DFT results

thallium copper zinc sulfide (TlCuZn14S16) in P-4m2 was studied in r²SCANh, where its volume of the conventional unit cell equals 636.5 Å³ and its number of formula units Z equals 1.